Calculations on B2Co3Ta [No. 11] with r²SCAN yield a cell volume V (12 atoms) of 116.6 Å³ and a volume per atom of 9.720 Å³.

With PBEsol, we obtain for FeMnNiPd [No. 25] a cell volume V of 50.13 Å³ and a number of atoms in the cell of 4.

Calculations on Nb4As3P [C2] with SevenNet-l3i5 (machine-learned potential) yield a cell volume V of 279.4 Å³ and a number of atoms in the cell of 16.

With rev-vdW-DF2, we obtain for InN2Sc [No. 166] a cell volume V (hexagonal axes) of 146.4 Å³ and a number of formula units Z of 3.

Calculations on AcCdOP [No. 166] with r²SCAN yield a cell volume V (hexagonal axes, Z = 6) of 523.4 Å³.

With r2SCAN+rVV10, we obtain for TcOCl2·2H2O [C2/m] a cell volume V of 244.8 Å³, a number of formula units Z of 2 and a volume per atom of 12.24 Å³.

Calculations on CsOs2O6 [Fd-3m] with HSE06 yield a cell volume V of 1044 Å³ and a number of atoms in the cell of 72.

Calculations on CoP2O6 [P-31m] with r2SCAN+rVV10 (remark: not the ground state) yield a cell volume V (Z = 1) of 77.00 Å³.

Calculations on ordered LuTa0.5Nb0.5N2O [No. 6] with r²SCAN yield a cell volume V (10 atoms) of 127.6 Å³.

Calculations on I4Li2Mg [No. 12] with HSE06 yield a cell volume V (Z = 2) of 471.2 Å³.

With SevenNet-l3i5 (machine-learned potential), we obtain for ordered Hg0.5Zn0.5O [No. 141] a cell volume V of 203.5 Å³ and a number of atoms in the cell of 16.

Calculations on As2Ba2Cd [No. 36] with PET-MAD-S 1.6 (machine-learned potential) yield a cell volume V (20 atoms) of 655.8 Å³ and a volume per atom of 32.79 Å³.